Computed values

a-O₇₁.₄₃Ta₂₈.₅₇, B_Ta; HSE06 (remark: this method missed its lab check; a learned potential made the glass; only 3 of 6 sites gave a value); standard deviation over sites of the vertical level above valence band (charge -1 to -2) 0.57 eV
a-O₆₆.₆₇Zr₃₃.₃₃, Sn_Zr; HSE06 (remark: this method missed its lab check; a learned potential made the glass); standard deviation over sites of the vertical level above valence band (charge -1 to 0) 0.38 eV; standard deviation over sites of the vertical level above valence band (charge -1 to -2) 0.30 eV; standard deviation over sites of the vertical level above valence band (charge -2 to -1) 0.12 eV